Simulation summary

[DFT-r2SCAN] Ni10Si2Tm in P4/nmm: ħω_p (intraband, unscreened) = 3.05 eV, minimum Drude plasma frequency over polarization directions = 2.79 eV, lowest bulk plasmon energy = 16.60 eV, localized surface plasmon resonance quality factor −ε_1/ε_2 at 633 nm = 0.25, opaque-surface solar absorptance α_sol = 36 %, T_vis of a 10 nm film = 20 %
[MACE-MPA-0 (machine-learned potential)] Cu2GaZn3 in P-4m2: lowest optical phonon frequency at Γ (imaginary shown as negative) = 76.09 cm⁻¹
[r2SCAN+rVV10] TaAs2(10-1) (C2/m)/TiSb2(101) (I4/mcm) stack: work of separation (WoS) = 1.56 J m-2, shortest nearest-neighbor distance across the interface = 2.52 angstrom, work function of the film minus that of the substrate = 0.611 eV
[DFT-HSE06] CsPbRbS2 in C2/m: calculated minimum vertical gap between the valence and conduction bands = 1.89 eV, calculated E_g (with SOC) = 1.53 eV, calculated SOC-corrected minimum direct gap = 1.84 eV
[DFT-r2SCAN] AuInPt2 in I4/mmm (remark: metallic, and in good metals electrons carry most of the heat): B/G ratio = 4.05, longitudinal acoustic velocity = 3.80 km s⁻¹, speed of sound (transverse waves) = 1.64 km s⁻¹, mean sound velocity v_m = 1.85 km s⁻¹, Debye characteristic temperature = 215 K, minimum lattice thermal conductivity = 0.60 W m⁻¹ K⁻¹
[r2SCAN+rVV10] C6H14Cl6N2Pt in R-3m: average partial charge on nitrogen by Bader partitioning = -1.07 e, average partial charge on hydrogen by Bader partitioning = 0.16 e, average partial charge on platinum by Bader partitioning = 1.08 e, average partial charge on carbon by Bader partitioning = 0.26 e, average partial charge on chlorine by Bader partitioning = -0.46 e
[DFT-r2SCAN] SnV in P6/mmm: spin contribution to the total magnetic moment with SOC = 0.39 μB per formula unit
[MACE-MPA-0 (machine-learned potential)] CLaSn in P4/nmm (remark: without LO-TO splitting): highest optical phonon frequency at Γ = 446 cm⁻¹